Computed values

According to r²SCAN+D3(BJ), HfZrVTe6 (hafnium zirconium vanadium telluride) in No. 146 has a unit cell volume (hexagonal axes) of 778.3 Å³ and a number of atoms in the cell of 27.
According to r²SCAN, γ-Zn3(PO4)2 in P21/c has a unit cell volume of 319.0 Å³ and a number of formula units Z of 2.
At the r²SCAN level, In2GaPAs2 in I-4m2 shows a cell volume of 307.3 Å³, a number of formula units Z of 2 and a volume per atom of 25.61 Å³.
At the r²SCAN level, Sc6AlSn in P4/mmm shows a conventional cell volume (8 atoms) of 178.4 Å³.
According to HSE, ZrTa2O7 (zirconium tantalum oxide) in No. 205 has a conventional cell volume of 790.8 Å³, a number of atoms in the cell of 40 and a volume per atom of 19.77 Å³.
At the MACE-MPA-0 (machine-learned potential) level, LuAlO3 in R32 shows a unit cell volume (hexagonal axes) of 333.7 Å³ and a number of formula units Z of 6.
At the r²SCAN level, intermetallic Ba2Sr6PdPt in No. 225 shows a volume of the conventional unit cell (40 atoms) of 1842 Å³.
According to r²SCAN+D4, Ge5Sb2Te5 in No. 156 has a conventional cell volume of 330.7 Å³ and a number of formula units Z of 1.